Q: What does r2SCAN+SOC give for RhAsS (Pmn21)?
A: The enthalpy of formation is -0.73 eV per atom.

Q: What does r²SCAN give for Li2HfF6 (P-31m)?
A: The specific heat capacity at constant volume c$_V$ (T = 298 K) is 0.605 kJ/(kg K).

Task: estimate the r2SCAN+rVV10 with independent particles and HSE06's gap, at long wavelengths result for Ge$_5$As$_4$P$_{25}$ (C2).
Answer: IPA birefringence Δn(0) in the static limit 0.460 and index of refraction n(λ → ∞) at the independent-particle level 3.33

Q: What does r2SCAN+rVV10 give for TaB(001) grown on Ag$_2$ZnSnS$_4$(103)?
A: The minimum interfacial distance is 1.88 Å and the interface dipole is -2.03 eV.

Q: What does r²SCAN give for the (10-11) surface of TiTaPd6 (P63/mmc)?
A: The E$_{surf}$ is 1.94 J/m^2.

Task: estimate the HSE result for Ag$_2$YF$_6$ (C2/m).
Answer: largest sphere-integrated Ag moment magnitude 0.33 μB and largest sphere-integrated F moment magnitude 0.11 μB

Q: What does HSE give for Ag$_8$Re (I4/mmm)?
A: The average volume per atom is 17.7 Å3/atom.

Q: What does r2SCAN+rVV10 with HSE06 band edges give for CaPtO$_3$(010)/cubic ZrO$_2$(111)?
A: The valence band offset E$_v$(film) − E$_v$(substrate) is 0.773 eV and the conduction band offset E$_c$(film) − E$_c$(substrate) is -1.11 eV.

Q: What does r²SCAN give for Bi$_6$Zr$_5$Sc$_5$ (Amm2)?
A: The Fermi-level DOS including spin-orbit effects is 0.55 per eV per atom.

Q: What does r²SCAN give for SnGa$_2$Ir (Cmcm)?
A: The elastic stiffness C11 is 155 GPa, the elastic stiffness C12 is 111 GPa, the elastic stiffness C13 is 96.5 GPa, the elastic stiffness C22 is 288 GPa, the elastic stiffness C23 is 73.1 GPa and the elastic stiffness C33 is 164 GPa.

Q: What does r²SCAN give for Al$_2$Y$_3$ (I4/mcm)?
A: The ΔE$_{hull}$ is 0.0 meV per atom, the energy of cohesion is 4.31 eV per atom and the ρ is 4.01 g/cm3.
As measured, Al2Y3 (phase not stated) has a density of 4.101 g/cm³ (X-ray density).

Q: What does r²SCAN give for CrAg$_3$F$_7$ (Cm)?
A: The net magnetic moment μ is 0.18 Bohr magnetons per atom.

Q: What does r2SCAN+rVV10 give for Hg2CdTe3 (Cc) (at 300 K)?
A: The upper cut-off frequency enclosing 50% of the integrated spectral thermal conductivity κ(ω) is 15 cm-1 and the upper cut-off frequency enclosing 90% of the integrated spectral thermal conductivity κ(ω) is 70 cm-1.

Q: What does r2SCAN+rVV10 give for amorphous Ge31Te37Se32 (remark: a learned potential made the glass; this method failed its lab check; its conductivities tend to be low)?
A: The 100 K thermal conductivity by the Allen-Feldman (AF) method is 0.122 W m⁻¹ K⁻¹, the 150 K thermal conductivity by the Allen-Feldman (AF) method is 0.128 W m⁻¹ K⁻¹, the 200 K thermal conductivity by the Allen-Feldman (AF) method is 0.130 W m⁻¹ K⁻¹, the 250 K thermal conductivity by the Allen-Feldman (AF) method is 0.131 W m⁻¹ K⁻¹, the 400 K thermal conductivity by the Allen-Feldman (AF) method is 0.133 W m⁻¹ K⁻¹ and the 500 K thermal conductivity by the Allen-Feldman (AF) method is 0.133 W m⁻¹ K⁻¹.

Task: estimate the GGA-PBEsol result for NiPtCoFe (P2/m) (+1% biaxial strain parallel to (100)).
Answer: electronic density of states near the Fermi level (within about 0.2 eV) 0.875 states/eV per atom, Fermi-surface average of v$_F$ 3.274 10⁵ m/s, electron spin polarization in an energy window around E$_F$ -55.57 %, highest spin moment of any atom 2.874 μB, elastic strain energy 3.212 meV per atom and mean biaxial stress (tension positive) 4.407 GPa

Task: estimate the MS-B86bl result for BaOsGeO6 (P312).
Answer: average volume per atom 14.9 Å3/atom

Q: What does r²SCAN give for double perovskite WCdBa$_2$O$_6$ (Fm-3m)?
A: The V$_{zz}$(Ba) is 0.00 ×10²¹ V/m², the V$_{zz}$(Cd) is 0.00 ×10²¹ V/m², the V$_{zz}$(W) is 0.00 ×10²¹ V/m², the V$_{zz}$(O) is 2.44 ×10²¹ V/m², the quadrupole asymmetry parameter for oxygen is 0.00 and the O quadrupolar coupling constant C$_Q$ (absolute value) is 1.51 MHz.

Q: What does r²SCAN give for Rh$_5$FeMg$_4$ (P4/mmm)?
A: The real part ε$_1$ of the complex permittivity for 633 nm light is -4.1 and the imaginary permittivity ε″ at 633 nm is 16.

Task: estimate the r²SCAN result for In6Ga2Bi (C2/m).
Answer: shortest In–Ga bond length 2.87 Å and shortest Ga–Bi bond length 3.21 Å

Q: What does TM give for GaAl3N3Sb (Cm)?
A: The average volume per atom is 15.5 Å3/atom.

Task: estimate the r²SCAN result for Zn$_2$Ca (Imma).
Answer: temperature coefficient of resistivity at 300 K 0.35 % per K, electrical resistivity at 77 K 3.9 uOhm cm, resistivity of a 8 nm nanowire along the most favorable of the three axes at 300 K 36 uOhm cm, current-weighted carrier mean free path ℓ (300 K) 7.7 nm, transport relaxation time τ$_{tr}$ (Drude model, 300 K) 11 fs and κ$_{el}$ at 300 K from the Wiedemann–Franz relation 34 W m⁻¹ K⁻¹

Q: What does HSE give for OsAc$_3$Li$_2$O$_9$ (P-3m1)?
A: The largest sphere-integrated Os moment magnitude is 0.44 μB.

Q: What does r2SCAN+U give for MoPO4 (Cmcm)?
A: The net magnetic moment μ is 0.00 Bohr magnetons per atom.

Task: estimate the r2SCAN+rVV10 with HSE06 band edges result for Te on Bi's site in CaMg2Bi2 (P-3m1) (in the growth that favours it most) (remark: further charges may be stable).
Answer: formation energy with the Fermi level at midgap 0.48 eV

Q: What does r2SCAN+rVV10 give for SrYCuTeSe2 (Cmcm)?
A: The electron effective mass is 0.66 mₑ.

Task: estimate the r²SCAN result for La5Sn2Si2 (Cmce).
Answer: net μ$_{spin}$ (SOC) 1.03 μB per formula unit

Task: estimate the LMBJ result for In$_3$P$_2$As (Pmn2$_1$).
Answer: hole conductivity effective mass (directional harmonic mean) 0.217 mₑ

Q: What does HSE give for the N–Ga complex (N$_{\mathrm{Ge}}$–Ga$_{\mathrm{Ge}}$) in diamond-cubic germanium (Fd-3m) (remark: shallow levels aren't counted)?
A: The upper limit of the stable charge-state range is 0 e and the minimum stable defect charge q is -2 e.

Task: estimate the GGA-PBEsol result for MoGe (Pm-3m) (at the lattice parameters of MoSi) (remark: doubtful).
Answer: Fermi-surface average of v$_F$ 4.331 10⁵ m/s

Q: What does r2SCAN with HSE06 band edges give for interstitial Sn in YSnF7 (P21/c) (remark: further charges may be stable)?
A: The (4+/2+) transition level above the valence band is 1.73 eV, the (4+/2+) transition level below the conduction band is 5.94 eV, the (2+/0) transition level above the valence band is 4.96 eV and the (2+/0) transition level below the conduction band is 2.71 eV.

Q: What does r2SCAN+rVV10 give for CuTeSeCl (P2$_1$/c)?
A: The elastic stiffness C46 is 1.7 GPa.

Q: What does r2SCAN+rVV10 give for VBaCsS$_4$ (Pnma)?
A: The elastic stiffness C44 is 12.7 GPa, the elastic stiffness C55 is 14.8 GPa and the elastic stiffness C66 is 8.9 GPa.